{"formula": "3C-Ag(111)/hexagonal V2AlC(0001) interface", "xc": "r2SCAN+rVV10", "work of separation per unit area [J/m2]": 3.57, "minimum atom–atom distance between film and substrate [Å]": 2.83, "CPD [eV]": -0.425}
{"formula": "monoclinic Nb2Se(100)/cubic BaS(100) interface", "xc": "r2SCAN+rVV10", "remark": "this method failed a lab check: work of separation", "work of separation per unit area [J/m2]": 0.818}
{"formula": "rhombohedral RbTmO2(10-14)/tetragonal CuGaS2(110) interface", "xc": "r2SCAN+rVV10", "work of separation per unit area [J/m2]": 0.744, "minimum atom–atom distance between film and substrate [Å]": 1.83, "interface dipole [eV]": -2.21}
{"formula": "hexagonal TiB2(0001)/hexagonal Hf5Ge3(0001) interface", "xc": "r2SCAN+rVV10", "work of separation per unit area [J/m2]": 5.41, "minimum atom–atom distance between film and substrate [Å]": 2.31, "CPD [eV]": 3.04}
{"formula": "orthorhombic Ag2O3(010)/orthorhombic GeS(001) interface", "xc": "r2SCAN+rVV10", "work of separation per unit area [J/m2]": 3.10, "minimum atom–atom distance between film and substrate [Å]": 1.70, "interface dipole [eV]": 2.11}
{"formula": "orthorhombic LiC(101)/cubic GaAs(110) interface", "xc": "r2SCAN+rVV10", "work of separation per unit area [J/m2]": 0.54, "minimum atom–atom distance between film and substrate [Å]": 2.03, "interface dipole [eV]": -1.30}
{"formula": "Cmc21 BaMgF4(010) on I-42d CuGaSe2(101), fit 2", "xc": "r2SCAN+rVV10", "work of separation per unit area [J/m2]": 0.215, "minimum atom–atom distance between film and substrate [Å]": 2.26, "interface dipole [eV]": -0.219}
{"formula": "Na(110) in contact with B-ended VB2(0001)", "xc": "r2SCAN+rVV10", "interface separation energy [J/m2]": 2.03, "work of adhesion (limited to the metal's work of cohesion) [J/m2]": 0.53, "Young's contact angle [degrees]": 0, "film–substrate separation [Å]": 2.14}
{"formula": "tetragonal VNi3(101)/rhombohedral B6As(10-11) interface", "xc": "r2SCAN+rVV10", "remark": "this method failed a lab check: work of separation", "work of separation per unit area [J/m2]": 4.17}
{"formula": "monoclinic TaAs2(20-1)/hexagonal BeO(10-10) interface", "xc": "r2SCAN+rVV10", "remark": "this method failed a lab check: work of separation", "work of separation per unit area [J/m2]": 0.49}
{"formula": "chalcopyrite MgGeP2(001)/chalcopyrite MgGeAs2(001) interface, lattice match 4", "xc": "r2SCAN+rVV10", "work of separation per unit interface area [J/m2]": 2.49, "d_min across the interface [Å]": 2.34}
{"formula": "Ag(001) in contact with Si-ended Ti3SiC2(0001)", "xc": "r2SCAN+rVV10", "interface separation energy [J/m2]": 2.21, "work of adhesion (limited to the metal's work of cohesion) [J/m2]": 2.21, "Young's contact angle [degrees]": 45, "film–substrate separation [Å]": 1.99}
{"formula": "hexagonal Si3N4(11-20)/tetragonal GeO2(100) interface", "xc": "r2SCAN+rVV10", "work of separation per unit area [J/m2]": 1.86, "minimum atom–atom distance between film and substrate [Å]": 1.61, "interface dipole [eV]": 0.73}
{"formula": "Ag(111) in contact with BeO(10−10)", "xc": "r2SCAN+rVV10", "remark": "this method failed a lab check: a work of adhesion's change between two substrates", "interface separation energy [J/m2]": 0.570, "work of adhesion (limited to the metal's work of cohesion) [J/m2]": 0.569, "Young's contact angle [degrees]": 123}
{"formula": "SiO2(001) [P4_12_12]/rhombohedral AgScO2(01-12) interface", "xc": "r2SCAN+rVV10", "work of separation per unit area [J/m2]": 0.489, "minimum atom–atom distance between film and substrate [Å]": 1.65, "interface dipole [eV]": 1.22}
{"formula": "face-centered cubic Pt(110)/orthorhombic HfGeTe4(010) interface", "xc": "r2SCAN+rVV10", "remark": "this method failed a lab check: work of separation", "work of separation per unit area [J/m2]": 1.86}
{"formula": "tetragonal Ti5Si4(001)/cubic Rb2S(111) interface", "xc": "r2SCAN+rVV10", "remark": "this method failed a lab check: work of separation", "work of separation per unit area [J/m2]": 0.866}
{"formula": "cubic GaAs(110)/orthorhombic perovskite YScO3(100) interface, lattice match 2", "xc": "r2SCAN+rVV10", "work of separation per unit area [J/m2]": 1.29, "minimum atom–atom distance between film and substrate [Å]": 1.93, "interface dipole [eV]": 1.27}
{"formula": "orthorhombic V2B3(010)/monoclinic NbSb2(20-1) interface", "xc": "r2SCAN+rVV10", "work of separation per unit area [J/m2]": 3.03, "minimum atom–atom distance between film and substrate [Å]": 2.52, "CPD [eV]": -0.64}
{"formula": "orthorhombic MoO3(100)/α-CaF2(110) interface", "xc": "r2SCAN+rVV10", "work of separation per unit area [J/m2]": 0.309, "minimum atom–atom distance between film and substrate [Å]": 2.53, "interface dipole [eV]": -0.213}
{"formula": "NiAs-type RhTe(10-10)/cubic GaAs(110) interface", "xc": "r2SCAN+rVV10", "remark": "this method failed a lab check: work of separation", "work of separation per unit area [J/m2]": 1.12}
{"formula": "rhombohedral Bi2Te2Se(0001)/zircon GdVO4(100) interface", "xc": "r2SCAN+rVV10", "work of separation per unit area [J/m2]": 0.32, "minimum atom–atom distance between film and substrate [Å]": 3.12, "interface dipole [eV]": -0.17}
{"formula": "rhombohedral KLaO2(10-14)/monoclinic HfZrO4(001) [ferroelectric hafnia (100)] interface", "xc": "r2SCAN+rVV10", "work of separation per unit area [J/m2]": 1.42, "minimum atom–atom distance between film and substrate [Å]": 2.10, "interface dipole [eV]": -3.33}
{"formula": "tetragonal TiSb2(101)/TiSi2(001) [Cmcm] interface", "xc": "r2SCAN+rVV10", "work of separation per unit area [J/m2]": 1.75, "minimum atom–atom distance between film and substrate [Å]": 2.56, "CPD [eV]": -0.23}